Computed values

formula & symmetry & theory & energy separation ΔE to the next valence band [eV] \\
\hline
Cl$_{6}$Fr$_{2}$InLa & Fm$\bar{3}$m, no. 225 & r²SCAN+rVV10 & 2.50 \\
NpO$_{4}$Tl & C2/c, no. 15 & r2SCAN & 0.08 \\
AsCaPd & Pnma, no. 62 & r2SCAN & 0.00 \\
CsInP$_{2}$S$_{7}$ & C2, no. 5 & r²SCAN+rVV10 & 0.21 \\
Cl$_{6}$Cs$_{2}$GaLi & P$\bar{3}$m1, no. 164 & r²SCAN+rVV10 & 0.06 \\
Ra$_{3}$S$_{2}$Se & P$\bar{3}$m1, no. 164 & r²SCAN+rVV10 & 0.00 \\
AgRb$_{3}$Se$_{2}$ & R$\bar{3}$c, no. 167 & r²SCAN+rVV10 & 0.00 \\
O$_{6}$RbSbU & Imma, no. 74 & r2SCAN & 0.17 \\
C19H17ClO2 & P-1 & r²SCAN+rVV10 & 0.01 \\
Br$_{2}$Sr & Pnma, no. 62 & r²SCAN+rVV10 & 0.00 \\
Br$_{4}$H$_{2}$Sr & I$\bar{4}$2d, no. 122 & r²SCAN+rVV10 & 0.03 \\
BaCdSbI & R-3m & r²SCAN+rVV10 & 0.00 \\
thortveitite-type O$_{7}$P$_{2}$Zn$_{2}$ & - & r2SCAN & 0.46 \\
PbBiVO5 & P-1 & r2SCAN & 0.19 \\
CaNaO$_{6}$TaTi & Pc, no. 7 & r2SCAN & 0.00 \\
C$_{8}$H$_{4}$ClN$_{2}$OTl & P2$_{1}$/c, no. 14 & r²SCAN+rVV10 & 0.00 \\
HgBeTe2 & Pmc21 & r²SCAN+rVV10 & 0.25 \\
corundum-type Mg$_{4}$Nb$_{2}$O$_{9}$ & - & r2SCAN & 0.00 \\